DFT results

r²SCAN gives F₆MoSb (#148) (keeping the MoBiF₆ lattice) an average nearest-neighbor distance of 2.082 Å and an avg. NN distance at the Sb site (6 neighbors) of 2.199 Å. r²SCAN + spin-orbit coupling gives ordered Bi₂Te₁.₅S₁.₅ (#160) (remark: The undoped crystal's own electrons and holes change the coefficient by 10 μV/K or more up to 10¹⁹ per cm³ at 300 K, up to 10²⁰ at 600 K and up to 10²⁰ at 900 K, and the second set's often at heavier doping and lower temperature too. Those values, of which some even have their sign reversed, hang on the gap, and on giving electrons and holes the same relaxation time. r2SCAN usually makes a gap too narrow. HSE06 gives these bands a gap of 0.03 eV) a ratio of electrical conductivity to relaxation time at room temperature without doping of 0.73 ×10¹⁸ per Ω m s, a ratio of electrical conductivity to relaxation time at 600 K without doping of 1.9 ×10¹⁸ per Ω m s and a ratio of electrical conductivity to relaxation time at 900 K without doping of 3.2 ×10¹⁸ per Ω m s. r²SCAN gives Al₃Ba₂Pd₂ (#12) an average partial charge on barium by Bader partitioning of 1.09 e, an average partial charge on palladium by Bader partitioning of -2.31 e and an average partial charge on aluminum by Bader partitioning of 0.81 e. HISS predicts that CuInSe2 (R-3m) (+3% biaxial strain in the (0001) plane) has an elastic strain energy of 15.46 meV/atom and an average in-plane stress (σ_xx + σ_yy)/2 (tensile > 0) of 3.905 GPa. r²SCAN shifted to the HSE06 gap predicts that Ba2BiPdO6 (C2/m) has a refractive index at 589 nm for light polarized along b of 2.12, a refractive index at 589 nm in a direction 12° from the a axis of 2.14 and an index of refraction at 589 nm for light polarized 32° from the c-axis of 3.45. r²SCAN predicts that SbTa₃ (#223) has a modulus of elasticity in shear of 91.7 GPa, a Young's modulus of 238 GPa, a Poisson ratio of 0.30, a crystal density of 15.1 g/cm^3, a B of 199 GPa and a universal elastic anisotropy index of 0.64. r²SCAN+U predicts that Mg7PtMo16O32 (Fmm2) has a crystal density of 5.86 g/cm^3. r²SCAN predicts that a (001) slab of Hf₂InPd₂Sb (#122) (top layer half a plane of Pd, then Hf₂InSb) has an electron work function of 3.86 eV. a dielectric-dependent hybrid + spin-orbit coupling predicts that the K₀.₅Ag₀.₅Ta₀.₅Nb₀.₅O₃–CaZrO₃ heterointerface on a (001) CaZrO₃ substrate (remark: this method failed a lab check: barrier for electrons) has a conduction-band edge of CaZrO₃ above that of K₀.₅Ag₀.₅Ta₀.₅Nb₀.₅O₃ of 2.364 eV. r²SCAN+rVV10 predicts that ScAl₃ (111) grown on RbH (100) has a closest atomic contact across the interface of 1.75 Å and a potential step due to the interface dipole of 3.38 eV. r²SCAN+rVV10 with HSE06 band edges gives I41/amd MoB(001) on Pm-3m SrZrO3(100) (remark: this method failed a lab check: a barrier's change between two metals on one substrate) an electron barrier height of 2.03 eV and a hole barrier height of 2.82 eV. HSE predicts that a (331) slab of antifluorite beryllium carbide (top layer Be, then C, from the bulk band edges) has a surface electron affinity of 2.69 eV. RPBE against the same mixture predicts that Cr₃P₂Si (#62) (compare: mixture) has a RPBE formation energy with respect to the mixture of competing phases of 54 meV/atom. r²SCAN gives ordered W₀.₈₇₅Mo₀.₁₂₅ (#229) (at a temperature of 600 K) (remark: metallic, and in good metals electrons carry most of the heat; by r2SCAN, their part is 140 W/(m K) at 300 K; the lattice part leaves out scattering by electrons, so may be too high) a lattice contribution to the thermal conductivity of 32 W/mK, a lattice thermal conductivity without isotope scattering of 34 W/mK, a κ_L at 100 nm grain size of 19 W/mK, a thermal diffusivity due to phonons of 12 mm²/s, a C_V per unit volume of 2.57 MJ/(m³ K) and a heat-capacity-weighted anharmonic phonon linewidth as a percentage of frequency of 0.20. r²SCAN gives AlLaNi (#12) a bulk modulus of 68 GPa. r²SCAN gives Al₄EuIrSi₂ (#123) a bulk modulus of 103 GPa. r²SCAN+rVV10 with HSE06 band edges gives the Si₂CN₄ (100)/AlSb (110) interface a valence-band edge of Si₂CN₄ above that of AlSb of -2.21 eV and a conduction-band edge of Si₂CN₄ above that of AlSb of 2.01 eV. r²SCAN gives Sn₅Sr₃ (#63) a bare conduction-electron plasma energy E_p of 2.70 eV, a smallest eigenvalue of the unscreened plasma frequency tensor of 2.27 eV, a lowest volume plasmon energy E_p of 12.08 eV, an α_s (opaque sample) of 46 %, a VLT (10 nm film) of 19 % and a hyperbolic spectral bandwidth Δ(ħω) of 0.00 eV. HSE gives AlO₃Pm (#62) (remark: 4f levels left out) a calculated direct band gap of 5.84 eV. r²SCAN predicts that AuNbTa₂ (#123) has a D(E_F) of 0.81 per eV per atom. r²SCAN predicts that AgAsO₆Te (#163) has a highest polar LO phonon frequency of 717 1/cm. r²SCAN+rVV10 gives BiCeOS₂ (#129) a local magnetic moment on Ce of 0.75 μ_B. r²SCAN gives Sm2Ni2In (Cmmm) an average Bader volume per Sm atom of 19.5 Å³, an average Bader volume per Ni atom of 18.2 Å³ and an average Bader volume per In atom of 30.6 Å³. r²SCAN+U gives VMoO5 (P-1) a hull distance of 33 meV/atom and a crystal density of 3.37 g/cm^3.